{"compound": "NaAuAl2Se4", "space_group": "I-4", "method": "PBEsol+D4", "volume of the unit cell [Å³]": 390.2, "number of formula units Z": 2, "volume per atom [Å³]": 24.39}
{"compound": "Na2Mn2Si2O7", "space_group": "P21/c", "method": "r2SCAN+U", "unit cell volume [Å³]": 666.1, "number of formula units Z": 4}
{"compound": "Mg4TiGe3O12", "space_group": "R-3", "method": "r2SCAN", "volume of the unit cell (hexagonal axes, 120 atoms) [Å³]": 1180, "volume per atom [Å³]": 9.830}
{"compound": "W2Ni6Ru", "space_group": "C2/m", "method": "r2SCAN", "cell volume [Å³]": 215.5, "number of formula units Z": 2}
{"compound": "La3B3N", "space_group": "C2/m", "method": "r2SCAN", "unit cell volume [Å³]": 1100, "number of formula units Z": 8}
{"compound": "Ca2LaGaN", "space_group": "Cmmm", "method": "PBEsol", "unit cell volume (Z = 2) [Å³]": 230.4}
{"compound": "ordered CdS0.25Se0.25Te0.5", "space_group": "R3m", "method": "Stillinger-Weber (force field)", "unit cell volume (hexagonal axes) [Å³]": 718.4, "number of atoms in the cell": 24}
{"compound": "BaSrNiF6", "space_group": "P3m1", "method": "LDA+U", "conventional cell volume [Å³]": 114.7, "number of atoms in the cell": 9}
{"compound": "L12 Cu3Al", "space_group": "Pm-3m", "method": "PET-OMat-S (machine-learned potential)", "cell volume V (Z = 1) [Å³]": 49.65, "volume per atom [Å³]": 12.41}
{"compound": "Al3N2P", "space_group": "Cmc21", "method": "r2SCAN", "cell volume (24 atoms) [Å³]": 311.2}
{"compound": "Ba2TiMnO6", "space_group": "Fm-3m", "method": "PBEsol", "remark": "not the ground state", "unit cell volume [Å³]": 480.2, "number of formula units Z": 4}
{"compound": "Li2FeP4O12", "space_group": "Pmna", "method": "HSE06", "unit cell volume (38 atoms) [Å³]": 463.2}
{"compound": "Ag3ThO4", "space_group": "Pm-3n", "method": "r2SCAN", "conventional cell volume (16 atoms) [Å³]": 228.2}
{"compound": "Li2ZnGeS4", "space_group": "I-42m", "method": "HSE06", "volume of the unit cell [Å³]": 317.1, "number of atoms in the cell": 16}
{"compound": "MgPtPd2", "space_group": "P4/mmm", "method": "HSE06", "cell volume [Å³]": 60.84, "number of formula units Z": 1}
{"compound": "Ba4GaIr2O10", "space_group": "Cmc21", "method": "r2SCAN", "cell volume (68 atoms) [Å³]": 1008}
{"compound": "KNaPd3PtSe6", "space_group": "P3m1", "method": "r2SCAN+rVV10", "cell volume (12 atoms) [Å³]": 285.2, "volume per atom [Å³]": 23.77}
{"compound": "TaCoRh2", "space_group": "P4/mmm", "method": "HISS", "unit cell volume [Å³]": 53.24, "number of atoms in the cell": 4}
{"compound": "CaCdO2", "space_group": "R-3m", "method": "PBEsol", "unit cell volume (hexagonal axes, Z = 3) [Å³]": 157.4, "volume per atom [Å³]": 13.12}
{"compound": "Dy5S6", "space_group": "C2/m", "method": "r2SCAN", "volume of the conventional unit cell [Å³]": 497.0, "number of atoms in the cell": 22}
{"compound": "TiNbMoAl", "space_group": "P4mm", "method": "r2SCAN", "volume of the conventional unit cell [Å³]": 65.62, "number of atoms in the cell": 4}
{"compound": "TiO", "space_group": "Pm-3m", "method": "r2SCAN", "volume of the conventional unit cell [Å³]": 66.84, "number of formula units Z": 3, "volume per atom [Å³]": 11.14}
{"compound": "MoSiC2", "space_group": "R3m", "method": "r2SCAN", "unit-cell volume (hexagonal axes) [Å³]": 553.4, "number of atoms in the cell": 48, "volume per atom [Å³]": 11.53}
{"compound": "lithium thioantimonate", "space_group": "I-42m", "method": "HSE06", "volume of the conventional unit cell [Å³]": 348.5, "number of formula units Z": 2}
{"compound": "Nb3W2", "space_group": "C2/m", "method": "r2SCAN", "unit cell volume [Å³]": 339.9, "number of atoms in the cell": 20}
{"compound": "BaYFe4O7", "space_group": "C2", "method": "r2SCAN+U", "unit cell volume [Å³]": 358.0, "number of formula units Z": 2, "volume per atom [Å³]": 13.77}
{"compound": "NbRh7", "space_group": "Fm-3m", "method": "rev-vdW-DF2", "unit cell volume (32 atoms) [Å³]": 453.4}
{"compound": "Sc3Ti12MnC16", "space_group": "Im-3m", "method": "r2SCAN", "unit-cell volume [Å³]": 668.2, "number of atoms in the cell": 64}
{"compound": "CdTiTeO6", "space_group": "P312", "method": "MACE-MPA-0+D3(BJ) (machine-learned potential)", "cell volume (Z = 1) [Å³]": 111.4}
{"compound": "Y8GaSb3Te4", "space_group": "R-3m", "method": "PBEsol", "cell volume (hexagonal axes) [Å³]": 1349, "number of formula units Z": 3, "volume per atom [Å³]": 28.11}
{"compound": "YNi4Sn6", "space_group": "I-42m", "method": "PBEsol", "unit-cell volume [Å³]": 417.9, "number of formula units Z": 2}
{"compound": "MnRhGa2", "space_group": "P4/mmm", "method": "r2SCAN", "unit cell volume (Z = 1) [Å³]": 55.80, "volume per atom [Å³]": 13.95}